First-principles data

NaTl in Fd-3m by r2SCAN → convex hull distance ΔE$_{hull}$ 0.0 meV atom⁻¹, cohesive energy 1.75 eV atom⁻¹, electronic DOS g(E$_F$) 0.26 per eV per atom, γ$_{band}$ 1.24 mJ/(mol K²), theoretical density 7.19 g/cm3, ΔE$_f$ with SOC -0.212 eV atom⁻¹ [experiment: formation enthalpy = -9 kcal/mol (298 K)]
YNi4 in C2/m by r2SCAN → convex hull distance ΔE$_{hull}$ 19 meV atom⁻¹, cohesive energy 4.85 eV atom⁻¹, electronic DOS g(E$_F$) 0.79 per eV per atom, γ$_{band}$ 9.30 mJ/(mol K²), theoretical density 7.95 g/cm3
La$_2$MnAgN in P4/mmm by r2SCAN → convex hull distance ΔE$_{hull}$ 3 meV atom⁻¹, cohesive energy 4.47 eV atom⁻¹, electronic DOS g(E$_F$) 0.75 per eV per atom, γ$_{band}$ 8.85 mJ/(mol K²), theoretical density 6.99 g/cm3
Co14Al in P42/mnm by r2SCAN → convex hull distance ΔE$_{hull}$ 94 meV atom⁻¹, cohesive energy 4.63 eV atom⁻¹, electronic DOS g(E$_F$) 0.92 per eV per atom, γ$_{band}$ 32.4 mJ/(mol K²), theoretical density 8.56 g/cm3
Ba$_3$Rh$_4$Sn$_{16}$ in I4/mmm by r2SCAN → convex hull distance ΔE$_{hull}$ 44 meV atom⁻¹, cohesive energy 3.92 eV atom⁻¹, electronic DOS g(E$_F$) 0.45 per eV per atom, γ$_{band}$ 24.2 mJ/(mol K²), theoretical density 7.21 g/cm3, ΔE$_f$ with SOC -0.441 eV atom⁻¹
inverse perovskite La$_3$InN by r2SCAN+rVV10 → convex hull distance ΔE$_{hull}$ 0.0 meV atom⁻¹, cohesive energy 5.09 eV atom⁻¹, electronic DOS g(E$_F$) 0.44 per eV per atom, γ$_{band}$ 5.20 mJ/(mol K²), theoretical density 6.76 g/cm3 [experiment: density = 6.821 g/cm³ (cubic, calculated from X-ray lattice parameter)]
YScPdAu in F-43m by r2SCAN → convex hull distance ΔE$_{hull}$ 78 meV atom⁻¹, cohesive energy 4.77 eV atom⁻¹, electronic DOS g(E$_F$) 0.70 per eV per atom, γ$_{band}$ 6.56 mJ/(mol K²), theoretical density 8.85 g/cm3, ΔE$_f$ with SOC -0.872 eV atom⁻¹
Zr$_2$BiAs in R3m by r2SCAN → convex hull distance ΔE$_{hull}$ 46 meV atom⁻¹, cohesive energy 5.06 eV atom⁻¹, electronic DOS g(E$_F$) 0.09 per eV per atom, γ$_{band}$ 0.84 mJ/(mol K²), theoretical density 8.37 g/cm3, ΔE$_f$ with SOC -0.910 eV atom⁻¹
CaY$_3$Ni$_{14}$ in R3m by r2SCAN → convex hull distance ΔE$_{hull}$ 2 meV atom⁻¹, cohesive energy 4.71 eV atom⁻¹, electronic DOS g(E$_F$) 0.76 per eV per atom, γ$_{band}$ 32.2 mJ/(mol K²), theoretical density 7.54 g/cm3
Ca7Cd3N2 in Cmmm by r2SCAN → convex hull distance ΔE$_{hull}$ 1 meV atom⁻¹, cohesive energy 2.92 eV atom⁻¹, electronic DOS g(E$_F$) 0.29 per eV per atom, γ$_{band}$ 8.3 mJ/(mol K²), theoretical density 3.62 g/cm3
LaSc$_2$Co in P4/mmm by r2SCAN → convex hull distance ΔE$_{hull}$ 29 meV atom⁻¹, cohesive energy 4.30 eV atom⁻¹, electronic DOS g(E$_F$) 0.86 per eV per atom, γ$_{band}$ 8.16 mJ/(mol K²), theoretical density 5.18 g/cm3
Zr$_3$AsN in Cmcm by r2SCAN → convex hull distance ΔE$_{hull}$ 0.0 meV atom⁻¹, cohesive energy 6.40 eV atom⁻¹, electronic DOS g(E$_F$) 0.31 per eV per atom, γ$_{band}$ 3.65 mJ/(mol K²), theoretical density 7.21 g/cm3
YMgB in Cmcm by r2SCAN → convex hull distance ΔE$_{hull}$ 34 meV atom⁻¹, cohesive energy 4.34 eV atom⁻¹, electronic DOS g(E$_F$) 0.51 per eV per atom, γ$_{band}$ 3.63 mJ/(mol K²), theoretical density 3.55 g/cm3
MgPtSi in Pnma by r2SCAN → convex hull distance ΔE$_{hull}$ 5 meV atom⁻¹, cohesive energy 4.79 eV atom⁻¹, electronic DOS g(E$_F$) 0.28 per eV per atom, γ$_{band}$ 1.95 mJ/(mol K²), theoretical density 8.57 g/cm3, ΔE$_f$ with SOC -0.757 eV atom⁻¹
YCo$_4$B$_4$ in P4$_2$/nmc by r2SCAN → convex hull distance ΔE$_{hull}$ 17 meV atom⁻¹, electronic DOS g(E$_F$) 0.38 per eV per atom, γ$_{band}$ 8.01 mJ/(mol K²), theoretical density 7.07 g/cm3
ordered Ta$_{2.5}$Nb$_{0.5}$Sn in P$\bar{4}$m2 by r2SCAN → convex hull distance ΔE$_{hull}$ 4 meV atom⁻¹, cohesive energy 6.70 eV atom⁻¹, electronic DOS g(E$_F$) 1.16 per eV per atom, γ$_{band}$ 10.92 mJ/(mol K²), theoretical density 13.81 g/cm3, ΔE$_f$ with SOC -0.115 eV atom⁻¹